DFT results

Within r²SCAN, CuAu-ordered AlAs2Ga in P-4m2 is found to have a conventional cell volume of 91.31 Å³ and a number of formula units Z of 1.

LaLu5Nb2O14 in C2/m was studied in r²SCAN, where its cell volume V equals 567.9 Å³ and its number of formula units Z equals 2.